Computed values

monoclinic Mn2FeO4 in C2/c | r²SCAN | energetic preference for ferromagnetism over the lowest-lying alternative ordering: -172 meV per magnetic atom
hexagonal UTa4N5 in P63/mmc | r²SCAN (remark: the magnetic order is undecided) | magnetic moment per atom: 0.19 μ_B/atom
KFePdF6 in P312 | r²SCAN+U | calculated electronic band gap: 2.37 eV
Li2CoFeO4 in P2/m | r²SCAN | theoretical density: 4.71 g/cm³ | atomization energy per atom: 4.78 eV atom⁻¹
hexagonal BaBe3O4 in P-62c | r²SCAN | theoretical density: 4.39 g/cm³ | atomization energy per atom: 6.04 eV atom⁻¹
monoclinic SrCa3B16O28 in Pm | G0W0 with the Bethe-Salpeter equation (from r²SCAN) | calculated optical energy gap from BSE on top of G0W0: 9.57 eV | calculated excitonic binding energy entering the optical bandgap: 1.13 eV
rhombohedral InGaSSe in R3m, 2D sheet, 4-layer | PBE+D3(BJ) | cleavage energy Ecl: 0.33 J m-2
3C-silicon carbide in F-43m | GGA-PBE | effective mass of electrons: 0.29 m_e; vs experimental value: electron mass = 0.31 m_e (zincblende)
monoclinic Be(HCO3)(OH) in Cc | HSE | formation energy: -1.61 eV atom⁻¹
orthorhombic RbRuClF4 in Ima2 | r²SCAN | theoretical density: 3.62 g/cm³ | E_hull (compound itself excluded from the hull): 59 meV/atom | atomization energy per atom: 3.80 eV atom⁻¹
Cs2AgScCl6 in Fm-3m | HSE | calculated electronic band gap: 4.90 eV
orthorhombic NiRhCuAl in Pmm2 | GGA-PBEsol | mean density of states in a window of roughly ±0.2 eV centred on EF: 0.853 states/eV per atom | average band velocity magnitude at EF: 2.738 10⁵ m/s | VRH shear modulus G: 67.97 GPa | polycrystalline Young's modulus (Hill): 182.7 GPa | Poisson's ratio (Voigt–Reuss–Hill average): 0.344 | aggregate compressional wave velocity VP: 5.777 km/s
Ti2O3F2 in Cmmm, compare: mixture | DFT-LDA | LDA equilibrium volume: 12.30 Å3/atom | LDA formation energy: -3.463 eV atom⁻¹
cubic perovskite CaPdH3 | isotropic Eliashberg theory in r²SCAN | r2SCAN-based critical temperature within the isotropic Migdal–Eliashberg formalism: 0.0 K
cubic ZrCu2Al in Fm-3m, in the unit cell of ZrPd2Al | DFT-LDA | mean density of states in a window of roughly ±0.2 eV centred on EF: 0.338 states/eV per atom | average band velocity magnitude at EF: 6.807 10⁵ m/s
tetragonal RuTaAl2 in I4/mmm | TPSS | mean density of states in a window of roughly ±0.2 eV centred on EF: 0.890 states/eV per atom | average band velocity magnitude at EF: 4.429 10⁵ m/s | directionally averaged bare plasma frequency: 5.965 eV | ħω_p,ab: 5.852 eV | free-carrier plasma energy in the c direction: 6.186 eV | product of resistivity and electron mean free path, averaged over directions: 7.055 10⁻¹⁶ Ω m²
rhombohedral YZrI6 in R32 | r²SCAN+rVV10 | theoretical density: 4.85 g/cm³ | E_hull (compound itself excluded from the hull): 15 meV/atom | atomization energy per atom: 3.73 eV atom⁻¹
tetragonal SrSm2S2F4 in I4/mmm | r²SCAN | elongation of the equilibrium crystal habit: 1.05 | equilibrium crystal shape (ECS) flatness: 1 | percentage of total facet area from the dominant form in the equilibrium morphology: 30 % | area-averaged γ of the equilibrium crystal shape (ECS): 0.70 J m-2 | energy of formation for a particle 5 nanometres in size: -3.557 eV atom⁻¹ | Wadell sphericity of the Wulff polyhedron: 0.95
trigonal TiTa2C3 in P-3m1 | GGA-PBE | mean density of states in a window of roughly ±0.2 eV centred on EF: 0.302 states/eV per atom
tetragonal KNiFeF6 in P42/mmc | GGA-PBE | cell volume per atom: 14.1 Å3/atom
IrCuGe in Fdd2 | r²SCAN | theoretical density: 13.51 g/cm³ | E_hull (compound itself excluded from the hull): 162 meV/atom | atomization energy per atom: 5.03 eV atom⁻¹ | N(EF): 0.15 per eV per atom
cubic KAgF2 in Fd-3m | r²SCAN+rVV10 | formation energy: -2.03 eV atom⁻¹
hexagonal cobalt monoxide in P63/mmc | r²SCAN+U | theoretical density: 6.40 g/cm³ | E_hull (compound itself excluded from the hull): 106 meV/atom; vs experimental value: CoO (fcc, Fm-3m): density = 6.45 g/cm³
trigonal Eu2PBr2 in P-3m1 | the free ion's multiplets | effective paramagnetic moment μ_eff of the isolated f-electron ion at room temperature: 6.0 μB